trigonal Cd2MgS3 (space group P3m1)
functional: PBEsol
conventional cell volume (Z = 1): 144.2 Å³
volume per atom: 24.03 Å³

orthorhombic YGa3N4 (space group Pmn21)
functional: r²SCAN
cell volume V (Z = 2): 203.4 Å³

GeC2O6 (space group C222)
functional: WC
unit-cell volume (18 atoms): 190.5 Å³

trigonal HfVInC (space group P-3m1)
functional: r2SCAN+D3(BJ)
conventional cell volume: 122.5 Å³
number of formula units Z: 2

CaMg2Hf9N3 (space group P-3m1)
functional: r²SCAN
cell volume V: 272.0 Å³
number of atoms in the cell: 15
volume per atom: 18.14 Å³

rhombohedral CdTiO3 (space group R3c)
functional: r²SCAN
volume of the conventional unit cell (hexagonal axes): 339.0 Å³
number of atoms in the cell: 30

orthorhombic C2GeSi5 (space group Pmm2)
functional: HISS
volume of the unit cell: 119.5 Å³
number of formula units Z: 1

B20 RuGe (space group P213)
functional: PET-OMAD-S (machine-learned potential)
volume of the conventional unit cell (Z = 4): 112.4 Å³

orthorhombic TaIr (space group Pmma)
functional: r²SCAN
unit cell volume: 63.80 Å³
number of formula units Z: 2

monoclinic PdSnTe3 (space group C2/m)
functional: r2SCAN+rVV10
cell volume (20 atoms): 651.6 Å³
volume per atom: 32.58 Å³

BaSnF4 (space group P4/nmm)
functional: SevenNet-0+D3(BJ) (machine-learned potential)
conventional cell volume (12 atoms): 210.5 Å³

K2PtCl6-type Rb2TeCl6
functional: HSEsol
unit cell volume: 1073 Å³
number of atoms in the cell: 36

CaMgS2 (space group Cmcm)
functional: HSE06
conventional cell volume (16 atoms): 356.6 Å³
volume per atom: 22.29 Å³

hexagonal BaSrIn2Sn2 (space group P63/mmc)
functional: r²SCAN
cell volume (12 atoms): 397.2 Å³

monoclinic MgAg5Zn4 (space group P21)
functional: r²SCAN
unit cell volume (20 atoms): 320.0 Å³

orthorhombic Pt2Al (space group Pnma)
functional: r²SCAN
cell volume V (12 atoms): 174.8 Å³

rhombohedral PtMgO2 (space group R-3m)
functional: SevenNet-l3i5 (machine-learned potential)
cell volume V (hexagonal axes, Z = 3): 141.5 Å³

tetragonal BaCaSc2O5 (space group P4/mmm)
functional: PBE
cell volume V (Z = 1): 129.3 Å³
volume per atom: 14.37 Å³

cubic Ir2ZnAl (space group Fm-3m)
functional: r2SCAN+SOC
conventional cell volume: 215.0 Å³
number of atoms in the cell: 16

Cs2Zn(N3)4 (space group Pca21)
functional: r²SCAN
cell volume V: 1103 Å³
number of atoms in the cell: 60

monoclinic InNbO4 (space group C2/m)
functional: PET-MAD-S 1.6 (machine-learned potential)
unit cell volume: 342.7 Å³
number of atoms in the cell: 24

ThCr2Si2-type BaPd2As2
functional: r²SCAN
unit-cell volume: 212.8 Å³
number of atoms in the cell: 10

tetragonal CaHf2Ir3 (space group P4/mmm)
functional: r²SCAN
conventional cell volume (6 atoms): 110.5 Å³

Co3NiAl2 (space group Cm)
functional: EAM (force field)
remark: doubtful: it relaxed to a cell whose proportions differ from the given one's by over 8%
unit cell volume: 152.7 Å³
number of formula units Z: 2